Calculated properties

## GaAsSb (68.75% Sb)/Al0.875Ga0.125As0.4375Sb0.5625 heterojunction, coherently strained to (001)-oriented GaAs0.3125Sb0.6875
HSE06 + SOC results
ΔEc (Al0.875Ga0.125As0.4375Sb0.5625 relative to GaAs0.3125Sb0.6875): 0.395 eV
ΔEv (GaAs0.3125Sb0.6875 relative to Al0.875Ga0.125As0.4375Sb0.5625): 0.471 eV
calculated band gap Eg of GaAs0.3125Sb0.6875: 0.605 eV
calculated band gap Eg of Al0.875Ga0.125As0.4375Sb0.5625: 1.47 eV

## NiAgYF6 in P-31c, trigonal
r2SCAN+U results
basal-plane hole effective mass: 29 m₀
hole effective mass along c: 14 m₀

## Zr4Ru in R-3m
DFT (r2SCAN) results
D_calc: 7.530 g/cm³
average distance from each atom to its closest neighbor: 2.796 Å
lattice constant a: 4.859 Å
c: 15.07 Å
mean radius of the first coordination shell around the zirconium site: 3.106 Å

## BiOBr monolayer on a Pt(111) electrode
r2SCAN+rVV10 results
unrelaxed W_sep: 0.490 J/m^2
monolayer–substrate separation: 2.94 Å
contact work function: 5.83 eV
vacuum level (VL) shift due to the added sheet: -0.850 eV

## Zr7O11N2 in P1, triclinic
DFT (r2SCAN) results
remark: signs depend on the cell's orientation
12 component of the linear electro-optic tensor r: -0.64 pm/V
52 component of the linear electro-optic tensor r: -0.64 pm/V
63 component of the linear electro-optic tensor r: -0.60 pm/V
21 component of the linear electro-optic tensor r: -0.38 pm/V
53 component of the linear electro-optic tensor r: -0.38 pm/V
41 component of the linear electro-optic tensor r: -0.34 pm/V

## AgRu7 in P4/mmm
DFT (PBEsol) results
lowest ω_opt(Γ) (< 0 if imaginary): 73.46 cm^-1

## AlPt2CaSr in Imm2, orthorhombic
PET-MAD-S 1.6 (machine-learned potential) results
remark: without LO-TO splitting
highest-frequency Γ mode without LO–TO splitting: 318 cm^-1

## Al4NiMg in Pmma, orthorhombic
DFT (r2SCAN) results
modulus of the nickel nuclear quadrupole coupling e²Qq/h: 3.18 MHz
highest ν_NQR(Ni): 1.59 MHz